DFT results

Compound & Symmetry & System & Theory & Band gap with the 4f electrons by r2SCAN+U [eV] \\
\hline
ErCsO$_{2}$ & P6$_{3}$/mmc & U: 5, valence: 3 & r²SCAN+U, with Er³⁺ and U = 5 eV & 3.15 \\